First-principles data

Task: estimate the rSCAN result for cubic CoNbPb (space group F$\bar{4}$3m).
Answer: cell volume V 217.1 Å³, number of formula units Z 4 and volume per atom 18.09 Å³

Q: What does r²SCAN give for orthorhombic Au$_{3}$InLa$_{3}$Mg$_{2}$ (space group Amm2)?
A: The cell volume V (Z = 2) is 456.7 Å³ and the volume per atom is 25.37 Å³.

Task: estimate the r²SCAN result for SbOBr (space group P4/nmm).
Answer: cell volume V (6 atoms) 124.6 Å³ and volume per atom 20.77 Å³

Task: estimate the OFR2 result for cubic Co$_{2}$FeSi (space group Fm$\bar{3}$m).
Answer: cell volume V (16 atoms) 173.0 Å³

Q: What does r²SCAN give for trigonal K$_{5}$O$_{3}$Rb (space group P3m1)?
A: The cell volume V (9 atoms) is 199.8 Å³ and the volume per atom is 22.20 Å³.

Task: estimate the r2SCAN+rVV10 result for trigonal Br$_{6}$HgKRu (space group P312).
Answer: cell volume V (9 atoms) 287.1 Å³

Task: estimate the r2SCAN+rVV10 result for Cs2SnO3 (space group Cmc21).
Answer: cell volume V (24 atoms) 596.6 Å³ and volume per atom 24.86 Å³

Task: estimate the r²SCAN result for tetragonal Cd$_{2}$CuMgSe$_{4}$ (space group I$\bar{4}$2m).
Answer: cell volume V 415.1 Å³ and number of atoms in the cell 16

Task: estimate the PBE result for orthorhombic Hf$_{2}$MoSi$_{4}$Ti (space group Pmmm).
Answer: cell volume V 128.4 Å³ and number of formula units Z 1

Task: estimate the PET-OMat-S (machine-learned potential) result for Si3GeCSn (space group P1).
Answer: cell volume V (12 atoms) 229.1 Å³ and volume per atom 19.09 Å³

Q: What does PET-OMAD-S (machine-learned potential) give for monoclinic Ge$_{11}$Si (space group Cm)?
A: The cell volume V is 540.4 Å³ and the number of formula units Z is 2.

Q: What does PBEsol give for orthorhombic HfInTi$_{6}$ (space group Amm2)?
A: The cell volume V is 283.9 Å³, the number of formula units Z is 2 and the volume per atom is 17.75 Å³.